First-principles data

| crystal | symmetry | theory | remark | result |
|---|---|---|---|---|
| rock salt InP | Fm-3m | GFN1-xTB (tight binding) | - | cell volume (8 atoms) 160.6 Å³ |
| triclinic CaIn2Ni2 | P-1 | PET-OMat-S (machine-learned potential) | - | conventional cell volume 102.5 Å³; number of atoms in the cell 5 |
| orthorhombic GeNi2Te | Pmmn | DFT (r2SCAN) | - | conventional cell volume (8 atoms) 127.2 Å³ |
| monoclinic CsK2Rb3Te4Tl2 | Pm | DFT (r2SCAN) | - | conventional cell volume 565.9 Å³; number of formula units Z 1 |
| tetragonal HgLa4Se8Sr | I-4 | PBE+D3(BJ) | - | unit cell volume 744.7 Å³; number of atoms in the cell 28 |
| Ac2Cu2O5 | Cmcm | DFT (r2SCAN) | - | cell volume 488.2 Å³; number of atoms in the cell 36 |
| antifluorite CMg2 | - | r2SCAN+D3(BJ) | - | volume of the unit cell 156.9 Å³; number of atoms in the cell 12; volume per atom 13.07 Å³ |
| tetragonal Ba2H4Pd | I4/mmm | DFT (r2SCAN) | - | unit cell volume (14 atoms) 249.6 Å³ |
| PtMnS4 | P2/m | rVV10 | not the ground state | cell volume 113.2 Å³; number of formula units Z 1 |
| CaTiO3 | P4mm | DFT (PBEsol) | - | unit cell volume 58.18 Å³; number of formula units Z 1 |
| SiC | P3m1 | non-SCC DFTB (tight binding) | - | volume of the unit cell (10 atoms) 105.4 Å³ |
| MoSeTe | R3m | DFT (LDA) | - | unit cell volume (hexagonal axes) 198.0 Å³; number of formula units Z 3 |
| trigonal AgCrO4Rb | P31c | DFT (r2SCAN) | - | volume of the conventional unit cell 256.3 Å³; number of formula units Z 2 |
| orthorhombic AgInSeTe | I212121 | DFT (r2SCAN) | - | conventional cell volume 495.2 Å³; number of formula units Z 4; volume per atom 30.95 Å³ |
| Pb2SnS2Te | P-3m1 | DFT (r2SCAN) | - | cell volume V 170.7 Å³; number of formula units Z 1; volume per atom 28.44 Å³ |
| tetragonal BaO3Zr | I4/mcm | hybrid DFT (HSE06) | - | cell volume V (20 atoms) 294.8 Å³ |
| ReO3-type CaF6Zr | - | DFT (r2SCAN) | - | unit cell volume (Z = 4) 620.2 Å³; volume per atom 19.38 Å³ |
| tetragonal AcOsSi3 | I4mm | DFT (r2SCAN) | - | unit cell volume (Z = 2) 192.2 Å³ |
| cubic Hf2IrPd | Fm-3m | PET-OMat-S (machine-learned potential) | - | unit cell volume 287.1 Å³; number of formula units Z 4; volume per atom 17.94 Å³ |
| HfNiCu | I4mm | hybrid DFT (HSE06) | - | volume of the conventional unit cell (6 atoms) 87.45 Å³ |
| monoclinic CdH2O4Sn | Pm | DFT (LDA) | - | volume of the unit cell (Z = 1) 77.63 Å³ |
| CsRb3Hg4Br12 | R32 | r2SCAN+rVV10 | - | volume of the unit cell (hexagonal axes, 60 atoms) 2782 Å³ |
| NiCu7 | Fm-3m | PET-OMat-S (machine-learned potential) | - | unit cell volume (32 atoms) 372.0 Å³; volume per atom 11.62 Å³ |
| stannite Cu2HgGeTe4 | I-42m | DFT (PBEsol) | - | unit cell volume 447.4 Å³; number of formula units Z 2 |